amorphous Si0.66Al0.17B0.17OxNy (N/(N+O) = 0.54) by r2SCAN+rVV10 (remark: a learned potential made the glass) → harmonic heat capacity (100 K) 0.209 J/(g K), harmonic heat capacity (150 K) 0.366 J/(g K), harmonic heat capacity (200 K) 0.508 J/(g K), harmonic heat capacity (250 K) 0.631 J/(g K), harmonic heat capacity (300 K) 0.736 J/(g K), harmonic heat capacity (400 K) 0.895 J/(g K)
amorphous Si0.73Al0.27OxNy (N/(N+O) = 0.43) by r2SCAN+rVV10 (remark: a learned potential made the glass) → harmonic heat capacity (500 K) 0.974 J/(g K), harmonic heat capacity (600 K) 1.04 J/(g K)
amorphous Si0.38Ba0.35B0.27O1.515 by r2SCAN+rVV10 (remark: a learned potential made the glass) → harmonic heat capacity (500 K) 0.591 J/(g K), harmonic heat capacity (600 K) 0.624 J/(g K)
amorphous Zr0.51Ba0.28Ti0.21O1.72 by r2SCAN+rVV10 (remark: a learned potential made the glass) → harmonic heat capacity (500 K) 0.501 J/(g K), harmonic heat capacity (600 K) 0.516 J/(g K)
amorphous Hf0.92Al0.08O1.96 by r2SCAN+rVV10 (remark: a learned potential made the glass) → harmonic heat capacity (500 K) 0.332 J/(g K), harmonic heat capacity (600 K) 0.343 J/(g K)
amorphous Sn0.1As0.5Sb0.1Te0.3 by r2SCAN+rVV10 (remark: a learned potential made the glass) → harmonic heat capacity (500 K) 0.247 J/(g K), harmonic heat capacity (600 K) 0.248 J/(g K)
amorphous Sn0.73Ga0.17In0.1O1.865 by r2SCAN+rVV10 (remark: a learned potential made the glass) → harmonic heat capacity (500 K) 0.455 J/(g K), harmonic heat capacity (600 K) 0.471 J/(g K)
amorphous B27Co47Fe13Hf13 by r2SCAN (remark: a learned potential made the glass) → harmonic heat capacity (500 K) 0.381 J/(g K), harmonic heat capacity (600 K) 0.389 J/(g K)
amorphous B12Fe68Si20 by r2SCAN (remark: a learned potential made the glass; some cells are partly ordered) → harmonic heat capacity (100 K) 0.235 J/(g K), harmonic heat capacity (150 K) 0.344 J/(g K), harmonic heat capacity (200 K) 0.410 J/(g K), harmonic heat capacity (250 K) 0.451 J/(g K), harmonic heat capacity (300 K) 0.478 J/(g K), harmonic heat capacity (400 K) 0.508 J/(g K)
amorphous Ti0.78Zr0.22O2 by r2SCAN+rVV10 (remark: a learned potential made the glass) → harmonic heat capacity (500 K) 0.737 J/(g K), harmonic heat capacity (600 K) 0.764 J/(g K)
amorphous As16Se84 by r2SCAN+rVV10 (remark: a learned potential made the glass) → harmonic heat capacity (100 K) 0.230 J/(g K), harmonic heat capacity (150 K) 0.269 J/(g K), harmonic heat capacity (200 K) 0.288 J/(g K), harmonic heat capacity (250 K) 0.298 J/(g K), harmonic heat capacity (300 K) 0.304 J/(g K), harmonic heat capacity (400 K) 0.310 J/(g K)
amorphous C0.57Si0.22H0.21 (mass density 2.175 g cm⁻³) by r2SCAN+rVV10 (remark: a learned potential made the glass) → harmonic heat capacity (100 K) 0.214 J/(g K), harmonic heat capacity (150 K) 0.389 J/(g K), harmonic heat capacity (200 K) 0.557 J/(g K), harmonic heat capacity (250 K) 0.710 J/(g K), harmonic heat capacity (300 K) 0.846 J/(g K), harmonic heat capacity (400 K) 1.07 J/(g K)